{"compound": "CuPdO2", "space_group": "I41/amd", "method": "DFT (r2SCAN)", "unit cell volume (32 atoms) [Å³]": 372.5}
{"compound": "YbUO4", "space_group": "P4/mbm", "method": "DFT (r2SCAN)", "unit cell volume (Z = 2) [Å³]": 150.0}
{"compound": "diamond cubic silicon", "space_group": "Fd-3m", "method": "DFT (PBE)", "unit cell volume (8 atoms) [Å³]": 164.2, "volume per atom [Å³]": 20.52}
{"compound": "zinc-blende gallium arsenide", "space_group": "F-43m", "method": "MACE-MPA-0 (machine-learned potential)", "unit cell volume (Z = 4) [Å³]": 189.0, "volume per atom [Å³]": 23.63}
{"compound": "Ba3In2I8", "space_group": "C2", "method": "r²SCAN+rVV10", "unit cell volume [Å³]": 1115, "number of formula units Z": 2, "volume per atom [Å³]": 42.87}
{"compound": "Sc7Rh3", "space_group": "P63mc", "method": "DFT (r2SCAN)", "unit cell volume (20 atoms) [Å³]": 414.8, "volume per atom [Å³]": 20.74}
{"compound": "CsDyZnSe3", "space_group": "Cmcm", "method": "r²SCAN+rVV10", "unit cell volume [Å³]": 707.3, "number of formula units Z": 4, "volume per atom [Å³]": 29.47}
{"compound": "NaLi2Ba3SbBi2", "space_group": "Amm2", "method": "DFT (PBEsol)", "unit cell volume (Z = 2) [Å³]": 594.2, "volume per atom [Å³]": 33.01}